Calculated properties

According to r2SCAN+rVV10 shifted to the HSE06 gap, orthorhombic Ag3NbTe2Se2 (Cmm2) has a n_∞ of 2.69, an ion-clamped dielectric constant of 7.25, a RI at 589 nm of 3.16, a birefringence in the long-wavelength limit of 0.081, a birefringence (λ = 589 nm) of 0.242 and an energy at which direct absorption first reaches 1 per micrometre of 2.24 eV. According to r2SCAN shifted to the HSE06 gap, Na3Sc2(BO3)3 (R-3c) has a n_∞ of 1.63, an ion-clamped dielectric constant of 2.66, a RI at 589 nm of 1.65, a birefringence in the long-wavelength limit of 0.028, a birefringence (λ = 589 nm) of 0.030 and a ν_d of 46. According to r2SCAN shifted to the HSE06 gap, monoclinic Ba5(AsO4)3S (P21/m) has a n_∞ of 1.82, an ion-clamped dielectric constant of 3.31, a RI at 589 nm of 1.84, a birefringence in the long-wavelength limit of 0.056, a birefringence (λ = 589 nm) of 0.169 and an energy at which direct absorption first reaches 1 per micrometre of 1.70 eV. At the r2SCAN shifted to the HSE06 gap level, pyrite-type RuSe2 shows a n_∞ of 3.79, an ion-clamped dielectric constant of 14.4, a RI at 589 nm of 4.54, an energy at which direct absorption first reaches 1 per micrometre of 1.84 eV, a theoretical blueshift of the absorption onset from the bandgap of 0.58 eV and an energy at which direct absorption first reaches 10 per micrometre of 2.40 eV.